Calculated properties

Q: What does BEEF-vdW give for Ca<sub>2</sub>MnO<sub>3</sub> in Immm?
A: The total magnetic moment per formula unit is 0.00 μB.

Q: What does PBE give for Mg<sub>3</sub>Au<sub>2</sub>In<sub>3</sub>Ga in I4mm?
A: The net moment per formula unit is 0.00 μB.

Task: estimate the HSE06 result for Sc<sub>5</sub>Co<sub>4</sub>Ni in P4/mmm.
Answer: total magnetic moment 1.45 μB per formula unit

Task: estimate the HSE06 result for CaCoAgGe<sub>2</sub> in F222 (remark: another spin order may be lower).
Answer: magnetic moment 2.02 μB per formula unit

Task: estimate the r2SCAN result for PtGeS in Pca2<sub>1</sub>.
Answer: net magnetic moment per f.u. 0.00 μ_B

Task: estimate the r2SCAN result for ScSnTe in P4/nmm.
Answer: total magnetic moment per formula unit 0.00 μB

Q: What does PBE give for Li<sub>4</sub>Zn<sub>3</sub>O<sub>5</sub> in I-4m2?
A: The magnetic moment is 0.00 μB/formula unit.

Task: estimate the r2SCAN result for Co<sub>2</sub>RuBe<sub>3</sub> in C2/m.
Answer: magnetic moment 0.00 μB/formula unit

Q: What does PBE give for normal spinel iron orthotitanate (remark: other calculations of this phase find no net moment)?
A: The net moment is 8.00 μB/formula unit.

Task: estimate the r²SCAN+U result for CoFeO(AsO<sub>4</sub>) in C2/c.
Answer: net magnetic moment 0.00 μB per formula unit

Q: What does r2SCAN give for Mg<sub>2</sub>GeS<sub>2</sub>Cl<sub>2</sub> in P2<sub>1</sub>/m?
A: The net moment per formula unit is 0.00 μB.

Q: What does LDA give for MnPd2Al in I4/mmm (remark: not the ground state)?
A: The total magnetic moment is 0.00 μB per formula unit.

Task: estimate the r2SCAN result for CaPtP in I4<sub>1</sub>md.
Answer: net moment 0.00 μB/formula unit

Task: estimate the PBE result for K2CuVS4 in Fddd.
Answer: total magnetic moment 0.00 μB/formula unit

Task: estimate the optB86b-vdW result for Ag2CO3 in P21/m.
Answer: total magnetic moment 0.00 μB per formula unit

Task: estimate the r2SCAN result for Ca2AmNbO6 in Pc.
Answer: magnetic moment 6.0 μB per formula unit